First-principles data

- CoF3 (space group C2/m): PBE+U volume of the conventional unit cell (Z = 8) 435.5 Å³